Simulation summary

MgMo2O6 (P42/mnm) by r2SCAN => unit cell volume (Z = 2) 195.8 Å³
La2PSb (P4/mmm, no. 123) by HSE06 => cell volume V 125.5 Å³, number of formula units Z 1
GeO8Ti3 (Cmmm, no. 65) by r2SCAN+rVV10 => volume of the unit cell (Z = 2) 241.9 Å³
EuGa2H8 (I4/m, no. 87) by r2SCAN => cell volume (Z = 2) 352.7 Å³
Sn19Ge4 (I-43m) by r2SCAN => volume of the unit cell 1647 Å³, number of atoms in the cell 46
alpha-AgF2 (Pbca) by rev-vdW-DF2 => unit cell volume (12 atoms) 171.6 Å³
IrTe2 (P-3m1, no. 164) by r2SCAN => cell volume V 75.21 Å³, number of atoms in the cell 3
CdCsF6RbZn (F-43m, no. 216) by CAM-B3LYP => unit-cell volume (40 atoms) 642.6 Å³
Ge2NiRu (P4/mmm, no. 123) by r2SCAN => volume of the unit cell (Z = 1) 52.61 Å³
As3NbPTa (Cm, no. 8) by PBE => volume of the unit cell 428.1 Å³, number of formula units Z 4, volume per atom 17.84 Å³
O3Y2Zr (I4/mmm, no. 139) by PBEsol => unit-cell volume 154.8 Å³, number of formula units Z 2
Ba2CaFeSe6 (C2/m, no. 12) by PET-OMat-S (machine-learned potential) => volume of the conventional unit cell 574.7 Å³, number of formula units Z 2
AlGaPSb (Pmm2, no. 25) by PBEsol => unit cell volume 97.34 Å³, number of formula units Z 1
CuGaS2 (C2/m) by SevenNet-0 (machine-learned potential) => unit-cell volume (8 atoms) 159.1 Å³, volume per atom 19.89 Å³
NiRuSc2 (Fm-3m, no. 225) by r2SCAN => cell volume (16 atoms) 254.5 Å³, volume per atom 15.90 Å³
AgLaMgY (F-43m, no. 216) by PBEsol => unit cell volume (Z = 4) 423.5 Å³
Li2H6SeSO10 (P1) by PBEsol (remark: doubtful) => cell volume (20 atoms) 197.2 Å³
AgHgInTe3 (Cc, no. 9) by r2SCAN => conventional cell volume 830.3 Å³, number of formula units Z 4
SrS3 (Pmma) by r2SCAN => unit-cell volume (8 atoms) 191.7 Å³
Cs2HgNa2Sb2 (R-3m, no. 166) by LDA => unit cell volume (hexagonal axes, Z = 3) 823.0 Å³
C26H16O2 (P21/c) by r2SCAN+D3(BJ) => volume of the conventional unit cell 843.5 Å³, number of formula units Z 2
Hg2O4Ti (I4/mmm, no. 139) by PBE => volume of the conventional unit cell 183.5 Å³, number of atoms in the cell 14
MnNa2S6V2 (C2/m, no. 12) by r2SCAN => volume of the unit cell (22 atoms) 422.6 Å³
AuSi2 (Pbca) by PBEsol => unit cell volume 411.0 Å³, number of formula units Z 8, volume per atom 17.13 Å³